r2SCAN meta-GGA predicts that TaTi (P-6m2) (1 + 1 superlattice) has a D(E) averaged from about 0.4 eV below to about 0.4 eV above EF of 1.349 states/eV per atom. r2SCAN meta-GGA predicts that TlCaO2Br (P21/m) has an effective mass of holes in the b direction of 1.8 m_e, a hole effective mass at 2° from [101] of 3.1 m_e and a hole effective mass at 9° from [10−1] of 4.2 m_e. r2SCAN meta-GGA predicts that substitutional Cd on the Al site (Cd_Al) in V-phase Sc2AlSi2 (1 in 6) has a D(E) averaged from about 0.4 eV below to about 0.4 eV above EF of 0.333 states/eV per atom. HSE06 hybrid DFT gives CrF6 (R-3) a calculated band-gap energy of 3.39 eV. r2SCAN meta-GGA gives La3Ta3N8 (Pc) a decomposition energy (negative if stable) of -54 meV per atom. RPBE gives a Sc2Co3Ga(0001) slab (P63/mmc) a non-dissociative N2 adsorption energy with the RPBE functional of -1.14 eV. r2SCAN meta-GGA predicts that La2Ag7Al3 (P2/m) has an interband part of Im ε(ω) at a photon energy of 3 eV of 7.6 and an interband part of Im ε(ω) at a photon energy of 5 eV of 6.6. r2SCAN with HSE06 band edges predicts that a S-on-Zn antisite (S_Zn) in Zn5SeS4 (I-4m2) (site 4e at 0 0 0.2) has a N_unpaired (q = +2) of 0.00, a N_unpaired (q = +1) of 1, a N_unpaired (q = 0) of 0.00, a N_unpaired (q = -1) of 1 and a N_unpaired (q = -2) of 0.00.